MS2 run on Tc in #225 finished: unit cell volume (4 atoms) = 56.67 Å³, volume per atom = 14.17 Å³
PET-OMat-S (machine-learned potential) run on CoV in Pm-3m finished: conventional cell volume = 24.35 Å³, number of formula units Z = 1
LDA run on AgCu₂SbS₄ in #121 finished: volume of the conventional unit cell (Z = 2) = 317.8 Å³, volume per atom = 19.86 Å³
PBEsol run on A15 V₃Pb finished: unit cell volume = 122.2 Å³, number of atoms in the cell = 8, volume per atom = 15.28 Å³
PBEsol run on URhSn intermetallic in #189 finished: cell volume = 181.9 Å³, number of atoms in the cell = 9
SevenNet-0 (machine-learned potential) run on Ag₃In₂GaTe₆ (silver indium gallium telluride) in #5 finished: volume of the conventional unit cell (24 atoms) = 816.5 Å³
r2SCAN+rVV10 run on Fr₂SiAs₂ in #72 finished: volume of the conventional unit cell (Z = 4) = 729.8 Å³, volume per atom = 36.49 Å³
PBEsol run on RuRh3Al8 in Immm (remark: doubtful: it relaxed to a cell whose proportions differ from the given one's by over 8%) finished: conventional cell volume (24 atoms) = 333.1 Å³